compound, symmetry, system, functional, remark, result
Fe3VNb2, #194, -, DFT-r2SCAN, -, second-order elastic constant C11 334 GPa; second-order elastic constant C12 134 GPa; second-order elastic constant C13 107 GPa; second-order elastic constant C33 329 GPa; second-order elastic constant C44 75.6 GPa
ordered Zr0.5Ti0.5B2, #71, -, MS-B86bl, -, volume 10 Å³ per atom
Sn2Zn6Sc6Si, #12, -, DFT-r2SCAN, -, DOS within ~0.4 eV of EF 0.651 states/eV per atom; formation energy referenced to the Cmmm phases of Sc2Zn2Sn and Sc2Zn2Si 11.72 meV per atom
SnAgNi2, #40, at 8 GPa, DFT-HSE06, -, volume 14 Å³ per atom
ZnInGaO4, R3m, Mg on Ga's site, r2SCAN with HSE06 band edges, further charges may be stable, (0/-1) thermodynamic transition level above the valence band edge 0.84 eV; (0/-1) thermodynamic transition level below the conduction band edge 2.17 eV
ordered Ta1.6Nb0.4C, #2, "neutral missing tantalum atom (site 2 of 4), vs. pure elements, 30 atoms/cell", r2SCAN+SOC, doubtful: it includes the strain energy of another functional's geometry, ΔEf 5.4 eV
Nb3TaLi4O12, #146, "nitrogen incorporated on the oxygen sublattice, Wyckoff site 9b, x = 0.01, y = 0.38, z = 0.97", r2SCAN with HSE06 band edges, -, (+3/+2) thermodynamic transition level above the valence band edge 1.86 eV; (+3/+2) thermodynamic transition level below the conduction band edge 3.17 eV
lanthanum diselenide, #14, "nitrogen incorporated on the selenium sublattice, 4e (0.5, 0.68, 0.38), under optimal growth conditions for forming this defect", r2SCAN+rVV10 with HSE06 band edges, -, formation energy with the Fermi level at midgap 3.22 eV